First-principles data

Compound & Space group & Method & Result \\
\hline
rock-salt ScAs & Fm$\bar{3}$m, No. 225 & LDA & unit cell volume (8 atoms) 153.7 Å³ \\
Ag$_3$TeSe$_3$Br & R3m, No. 160 & r2SCAN & volume of the unit cell (hexagonal axes) 685.6 Å³; number of formula units Z 3 \\
RhCu5 & Pm & PBEsol & unit cell volume (Z = 1) 70.64 Å³ \\
IrSc$_4$Mg$_3$ & P4/mmm, No. 123 & r2SCAN & volume of the conventional unit cell (Z = 1) 173.4 Å³ \\